Calculated properties

When an indium self-interstitial in InN is calculated with r²SCAN with HSE06 band edges (remark: further charges may be stable), the (3+/2+) charge transition level above the VBM is 0.63 eV, the (3+/2+) charge transition level below the CBM is 0.04 eV, the (2+/+) charge transition level above the VBM is 0.66 eV, the (2+/+) charge transition level below the CBM is 0.02 eV, the (+/0) charge transition level above the VBM is 0.67 eV and the (+/0) charge transition level below the CBM is 0.00 eV.